| Formula | Symmetry | Method | Result |
|---|---|---|---|
| Zn3S2Se | Cm | r²SCAN | unit cell volume (24 atoms) 494.3 Å³ |
| InGa4As4Sb | Cm | PBEsol | volume of the unit cell 497.7 Å³; number of formula units Z 2 |
| ZnGa2SiAsP3 | Cm | HISS | cell volume V 319.7 Å³; number of atoms in the cell 16 |
| Al4SiC4 | Pnma | r²SCAN+rVV10 | cell volume 400.7 Å³; number of formula units Z 4 |
| TaNb2Au6In3 | Cmmm | HSE06 | unit-cell volume 442.3 Å³; number of formula units Z 2; volume per atom 18.43 Å³ |
| Ti-Cu-Al compound TiCu6Al5 | Cmmm | r²SCAN+rVV10+SOC | conventional cell volume 313.7 Å³; number of atoms in the cell 24 |
| Y2Re4GaGeC2 | Amm2 | PBEsol | volume of the conventional unit cell (Z = 2) 316.4 Å³ |
| Rh8Zn5B4 (rhodium zinc boride) | Cmmm | r²SCAN | unit-cell volume 404.9 Å³; number of formula units Z 2 |
| Hg2SbF7 | C2/m | r²SCAN+D4 | unit cell volume 417.6 Å³; number of formula units Z 2 |
| CsMgF3 | Pm-3m | LDA | unit-cell volume 69.08 Å³; number of formula units Z 1; volume per atom 13.82 Å³ |
| AgZn2GaS2Se2 | Cm | HSE06 | cell volume 360.6 Å³; number of formula units Z 2 |
| V9MoW | Cm | PBEsol | unit-cell volume (Z = 2) 294.9 Å³; volume per atom 13.40 Å³ |
| HgGa4As4S | R3m | HSE06 | unit cell volume (hexagonal axes, Z = 3) 701.7 Å³; volume per atom 23.39 Å³ |
| GaSBr | Amm2 | r²SCAN+D3(BJ) | unit cell volume 169.8 Å³; number of formula units Z 2 |
| AlSiS3 | P-31m | SevenNet-l3i5 (machine-learned potential) | cell volume V (Z = 2) 195.6 Å³ |
| ZrSiGeO6 | P2 | rigid-ion Morse (force field) | cell volume V (Z = 1) 170.7 Å³ |
| MgNi2Sb (magnesium nickel antimonide) | Fm-3m | SevenNet-0 (machine-learned potential) | unit cell volume 233.2 Å³; number of formula units Z 4; volume per atom 14.57 Å³ |
| Mg-Pt-Zn compound Mg2PtZn | P63/mmc | r²SCAN+D3(BJ)-ATM | cell volume (Z = 2) 139.4 Å³ |
| ZnInAsSe | Pmn21 | r²SCAN | volume of the conventional unit cell 205.0 Å³; number of formula units Z 2 |
| 2H-LiNbS2 | - | PBEsol | unit cell volume (Z = 2) 123.4 Å³ |
| LiTlAgCl5 | C2/c | r²SCAN+rVV10 | cell volume (32 atoms) 777.0 Å³ |
| Ba-Zn-Ag-Sn compound Ba2ZnAg3Sn4 | P-4m2 | PBEsol | cell volume 254.7 Å³; number of atoms in the cell 10 |
| V-Tc-Mn-Ru compound V3Tc3MnRu | R3m | r²SCAN+rVV10 | unit cell volume (hexagonal axes) 322.8 Å³; number of atoms in the cell 24; volume per atom 13.45 Å³ |
| Zn5SSe4 | R3m | r²SCAN-L | unit cell volume (hexagonal axes, 30 atoms) 667.3 Å³ |